Calculated properties

MgTi3Co4 (R-3m) by PBEsol+DMFT => electronic specific-heat coefficient γ 34.872 mJ/(mol K²)
Al1 Hf2 Mn3 (P63/mmc, no. 194) by r2SCAN => energy above the convex hull 2 meV per atom, cohesive energy 4.62 eV/atom, D(E_F) 0.65 per eV per atom, γ_band 9.18 mJ/(mol K²), D_calc 9.34 g/cm^3, ΔH_f (incl. SOC) -0.293 eV/atom
NaAg2F4 (I41/amd) by r2SCAN => energy above the convex hull 54 meV per atom, cohesive energy 3.18 eV/atom, D(E_F) 0.21 per eV per atom, γ_band 3.50 mJ/(mol K²), D_calc 5.15 g/cm^3
Bi2 In1 O6 Y1 (P21/c, no. 14) by r2SCAN => phonon entropy S_ph(50 K) 27 J/(mol K), phonon entropy S_ph(100 K) 80 J/(mol K), phonon entropy S_ph(200 K) 180 J/(mol K), phonon entropy S_ph(298 K) 258 J/(mol K), phonon entropy S_ph(600 K) 417 J/(mol K), phonon entropy S_ph(1000 K) 541 J/(mol K)
O7 Si2 V2 (Fd-3m, no. 227) by r2SCAN+U => constant-volume heat capacity at 50 K 12 J/(mol K), constant-volume heat capacity at 100 K 46 J/(mol K), constant-volume heat capacity at 200 K 121 J/(mol K), constant-volume heat capacity at 298 K 175 J/(mol K), constant-volume heat capacity at 600 K 240 J/(mol K), constant-volume heat capacity at 1000 K 261 J/(mol K)
MoSeS (molybdenum sulfoselenide) (Pnma, no. 62) by harmonic phonons in HSE06+D3 (as a correction to r2SCAN+rVV10's) (remark: relaxed again to a volume 9% smaller than its try's) => upper-to-lower edge frequency ratio of the lowest phonon band gap (HSE06, 1 if no gap) 1.09, vibrational zero-point energy (ZPE) with the HSE06 hybrid functional 49.6 meV per atom, phonon entropy at 298 K calculated with the HSE06 hybrid functional 69.6 J/(mol K), harmonic vibrational specific heat C_v at T = 298 K calculated with HSE06 64.2 J/(mol K)
In1 Ti1, (001) film, about 10 Å thick ({10-10} on the underlying hexagonal axes), with Au for the outermost In by PBEsol+DMFT => electronic specific-heat coefficient γ 13.788 mJ/(mol K²)
Ga5AsSb4 (I-4m2) by r2SCAN => mean coefficient of linear thermal expansion at T = 300 K 6.052 10⁻⁶/K, mode-averaged Grüneisen parameter at T = 300 K 0.724, C_P(T = 300 K) 237.6 J/(mol K), entropy at 298.15 K 374.8 J/(mol K)
Ti4 Zn5 (I4/mmm, no. 139) by r2SCAN => energy above the convex hull 86 meV per atom, cohesive energy 3.09 eV/atom, D(E_F) 0.40 per eV per atom, γ_band 8.46 mJ/(mol K²), D_calc 6.23 g/cm^3
Cr3 P3 Ta2 Ti1 (Amm2, no. 38) by PBEsol+DMFT => electronic specific-heat coefficient γ 11.106 mJ/(mol K²)
C1 N2 O2 Tm2 (P-3m1, no. 164) by r2SCAN => phonon entropy S_ph(50 K) 9.8 J/(mol K), phonon entropy S_ph(100 K) 35.7 J/(mol K), phonon entropy S_ph(200 K) 90.3 J/(mol K), phonon entropy S_ph(298 K) 136.5 J/(mol K), phonon entropy S_ph(600 K) 234.5 J/(mol K), phonon entropy S_ph(1000 K) 315.7 J/(mol K)
C4H14Al2N2O10P2 (P21/c, no. 14) by r2SCAN+rVV10 => constant-volume heat capacity at 50 K 48 J/(mol K), constant-volume heat capacity at 100 K 119 J/(mol K), constant-volume heat capacity at 200 K 241 J/(mol K), constant-volume heat capacity at 298 K 340 J/(mol K), constant-volume heat capacity at 600 K 544 J/(mol K), constant-volume heat capacity at 1000 K 673 J/(mol K)
Al1 Rh2 Ti1 (P4/mmm, no. 123) by PBEsol+DMFT => electronic specific-heat coefficient γ 7.304 mJ/(mol K²)
Ca7 Mg6 Si14 (P6/mmm, no. 191) by r2SCAN => energy above the convex hull 51 meV per atom, cohesive energy 3.69 eV/atom, D(E_F) 0.14 per eV per atom, γ_band 9.2 mJ/(mol K²), D_calc 2.24 g/cm^3
La2 O5 Sr1 Zn1 (P4/ncc, no. 130) by a learned potential, harmonic, at constant volume, without any electrons' part, on a structure that the potential relaxed and DFT didn't => harmonic heat capacity at 298 K by a learned potential 191.7 J/(mol K)
Al5 Ba4 Sn1 Sr1 (P-6m2, no. 187) by r2SCAN => energy above the convex hull 0.0 meV per atom, cohesive energy 3.28 eV/atom, D(E_F) 0.24 per eV per atom, γ_band 6.2 mJ/(mol K²), D_calc 4.25 g/cm^3, ΔH_f (incl. SOC) -0.447 eV/atom
CsInP2O7 (cesium indium diphosphate) (P21/c, no. 14) by r2SCAN => constant-volume heat capacity at 50 K 46 J/(mol K), constant-volume heat capacity at 100 K 91 J/(mol K), constant-volume heat capacity at 200 K 150 J/(mol K), constant-volume heat capacity at 298 K 185 J/(mol K), constant-volume heat capacity at 600 K 239 J/(mol K), constant-volume heat capacity at 1000 K 260 J/(mol K)
Mn1 Pd2 Pt1 (P4/mmm, no. 123) by r2SCAN => energy above the convex hull 0.0 meV per atom, cohesive energy 4.69 eV/atom, D(E_F) 0.90 per eV per atom, γ_band 8.48 mJ/(mol K²), D_calc 12.92 g/cm^3, ΔH_f (incl. SOC) -0.408 eV/atom
Co1 Sn1 Ti1 (Pnma, no. 62) by r2SCAN => energy above the convex hull 122 meV per atom, cohesive energy 4.47 eV/atom, D(E_F) 0.48 per eV per atom, γ_band 3.39 mJ/(mol K²), D_calc 7.52 g/cm^3, ΔH_f (incl. SOC) -0.249 eV/atom
Al1 B4 Bi1 Ga2 O12 (C2, no. 5) by r2SCAN => constant-volume heat capacity at 50 K 32 J/(mol K), constant-volume heat capacity at 100 K 106 J/(mol K), constant-volume heat capacity at 200 K 230 J/(mol K), constant-volume heat capacity at 298 K 308 J/(mol K), constant-volume heat capacity at 600 K 420 J/(mol K), constant-volume heat capacity at 1000 K 466 J/(mol K)
C1 In1 Mo1 Nb1 (P-3m1, no. 164) by PBEsol+DMFT => electronic specific-heat coefficient γ 5.412 mJ/(mol K²)
Au2 Hf1 Rh1 (P4/nmm, no. 129) by r2SCAN => energy above the convex hull 0.0 meV per atom, cohesive energy 5.30 eV/atom, D(E_F) 0.45 per eV per atom, γ_band 4.28 mJ/(mol K²), D_calc 16.44 g/cm^3, ΔH_f (incl. SOC) -0.650 eV/atom
NbAl3 (niobium trialuminide) (Pm-3m, no. 221) by PBEsol+DMFT => electronic specific-heat coefficient γ 5.580 mJ/(mol K²)
Cr3 Mn1 Rh4 (I4/mmm, no. 139) by r2SCAN => energy above the convex hull 0.0 meV per atom, cohesive energy 4.66 eV/atom, D(E_F) 0.99 per eV per atom, γ_band 18.56 mJ/(mol K²), D_calc 9.48 g/cm^3